rev-vdW-DF2 gives monoclinic TiSn2PtSe8 (space group Cm) a cell volume of 569.2 Å³ and a number of formula units Z of 2. RPBE gives InAlPSb (space group Pmm2) a cell volume (4 atoms) of 115.6 Å³. SevenNet-l3i5 (machine-learned potential) predicts that tetragonal TiVW (space group I4mm) has a cell volume (6 atoms) of 91.94 Å³. HISS predicts that orthorhombic CdGePBi (space group I212121) has a cell volume of 436.4 Å³, a number of formula units Z of 4 and a volume per atom of 27.28 Å³. DFT (r2SCAN) predicts that Ba3Mg2ZnCu6 (space group C2/m) has a cell volume of 576.2 Å³ and a number of atoms in the cell of 24. TM predicts that trigonal Fe2CoIr6 (space group P-31m) has a cell volume (9 atoms) of 119.3 Å³. DFT-PBEsol gives cubic rubidium germanium iodide (space group Pm-3m) a cell volume of 200.0 Å³ and a number of formula units Z of 1. DFT (r2SCAN) gives CaMn2GeN4 (space group I-42m) a cell volume (16 atoms) of 184.6 Å³ and a volume per atom of 11.54 Å³. WC predicts that monoclinic RbK2TlI4 (space group P2/m) has a cell volume of 351.4 Å³ and a number of atoms in the cell of 8. DFT-PBEsol predicts that trigonal LuInGa2O6 (space group P-3m1) has a cell volume (Z = 1) of 116.4 Å³. DFT (LDA) predicts that half-Heusler yttrium platinum bismuthide has a cell volume (12 atoms) of 285.6 Å³. MACE-MPA-0 (machine-learned potential) gives orthorhombic CsKMgSnS4 (space group I222) a cell volume of 465.1 Å³ and a number of atoms in the cell of 16. r2SCAN+rVV10 predicts that CuSn2O3 (space group P-1) has a cell volume (Z = 12) of 956.9 Å³. DFT-PBEsol gives orthorhombic LuCrB4 (space group Cmmm) a cell volume (Z = 4) of 219.6 Å³. DFT-PBE gives 33R-SiC (space group R3m) a cell volume (hexagonal axes) of 692.7 Å³ and a number of formula units Z of 33. PET-OMAD-S (machine-learned potential) predicts that defect chalcopyrite ZnGa2S4 (space group I-4) has a cell volume (Z = 2) of 285.7 Å³.